Crystal  Space group  Functional  Phonon contribution to the entropy (T = 50 K) [J/(mol K)]  Phonon contribution to the entropy (T = 100 K) [J/(mol K)]  Phonon contribution to the entropy (T = 200 K) [J/(mol K)]  Phonon contribution to the entropy (T = 298 K) [J/(mol K)]  Phonon contribution to the entropy (T = 600 K) [J/(mol K)]  Phonon contribution to the entropy (T = 1000 K) [J/(mol K)]
Sr5TeSe4  I4/m, No. 87  r2SCAN+rVV10  56  166  319  414  586  713
Ba2HgS3  Pnma, No. 62  r2SCAN+rVV10  39.0  97.8  183.0  238.8  340.8  416.4
RbCO2N4  C2/c, No. 15  r2SCAN  28.0  64.8  119.2  160.8  256.0  344.0
Al2VO5  Cmcm  r2SCAN+U  4.0  18.4  63.2  109.6  221.6  316.0
BaSnTeO6  P312, No. 149  r2SCAN  19.8  56.7  126.9  187.2  320.4  429.3
potassium bismuth tungstate (KBiW2O8)  C2/c, No. 15  r2SCAN  31  91  198  282  462  607
Cu2HgSiTe2Se2  Fmm2  r2SCAN+rVV10  61.6  138.4  250.4  323.2  458.4  559.2
potassium hexacyanoplatinate(IV) (K2Pt(CN)6)  P-31m, No. 162  r2SCAN  60  142  278  380  588  756
Cr3AlC2  P6_3/mmc, No. 194  r2SCAN  3.0  19.8  66.6  107.4  197.4  270.0
Pt5ZnAs  P4/mmm, No. 123  r2SCAN  43.4  116.9  220.5  286.3  406.0  494.9
LaRhSbO6  P312  r2SCAN  14.4  47.7  117.9  179.1  313.2  422.1
MgRuO4  P2/c, No. 13  r2SCAN  3.6  18.0  58.8  97.2  185.4  257.4
LiNbO3-type LiUO3  -  r2SCAN+U  9.5  30.5  74.5  111.5  188.5  250.0
Y3IrO6  R-3, No. 148  r2SCAN  13  49  132  204  357  479
MnV2Se4S2  R3m  r2SCAN+rVV10  21.6  80.1  189.9  268.2  418.5  531.0
Sr6FeIr2O12  C2/m  r2SCAN+U  38  145  355  517  846  1107